| Crystal | Space group | Case | Theory | Remark | Result |
|---|---|---|---|---|---|
| Mn2TmGe2 | I4/mmm | - | DFT (r2SCAN) | - | total magnetization excluding 4f moments 0.00 μB per formula unit |
| InCuAgSc | F-43m | biaxial ε∥ = +2%, (001) plane | DFT (r2SCAN) | - | lowest zone-center optical phonon frequency (negative if imaginary) 99.24 cm^-1 |
| ordered Mg0.25Zn0.75S | P-43m | magnesium monovacancy (VMg) | r2SCAN with HSE06 band edges | further charges may be stable | ε(+3/+2) − Ev 0.14 eV; Ec − ε(+3/+2) 3.43 eV; ε(+2/0) − Ev 0.82 eV; Ec − ε(+2/0) 2.75 eV; ε(−1/−2) − Ev 1.60 eV; Ec − ε(−1/−2) 1.97 eV |
| Au3Y2Si2 | C2/m | - | DFT (r2SCAN) | - | C11 178 GPa; C12 80.4 GPa; C13 66.6 GPa; C22 188 GPa; C23 91.8 GPa; C33 192 GPa |
| ZnO(10-10)/BaTe(100) | - | - | r2SCAN+rVV10 | - | interfacial work of separation 1.35 J/m²; d_min (film–substrate) 2.56 angstrom; interfacial dipole energy 0.760 eV |
| ordered In0.5Al0.5P0.25As0.75 | Cmmm | - | rMS-RPBEl | - | density of electronic states g(E) within roughly 0.2 eV on either side of the Fermi level 0.454 states/eV per atom |
| ordered In0.4Al0.6P | I-4m2 | at a pressure of 1 GPa | DFT (r2SCAN) | - | lowest zone-center optical phonon frequency (negative if imaginary) 60.13 cm^-1 |
| AuPd7Mn4 | P-1 | - | DFT (r2SCAN) | - | distance between the nearest manganese and palladium atoms 2.65 angstrom; distance between the nearest palladium and gold atoms 2.76 angstrom |
| KNa3Al4Ge4O16 | P21 | - | DFT (r2SCAN) | - | V/N 14 Å³/atom |
| Ta7BiO19 | P-6c2 | - | DFT (r2SCAN) | - | Bi phonon band center 79 cm^-1; Ta phonon band center 179 cm^-1; O phonon band center 455 cm^-1 |
| ZnC8O4F4·4H2O | P-1 | - | r2SCAN+rVV10 and r2SCAN | - | Froehlich coupling parameter of the electron polaron 6.16; hole–LO-phonon Fröhlich coupling αh 9.71; mean longitudinal optical phonon energy 59 meV |
| Ni6Ti7 | R-3m | biaxial ε∥ = +1.5%, (0001) plane | DFT (r2SCAN) | - | lattice strain Δd/d0 of the (0001) planes -1.428 % |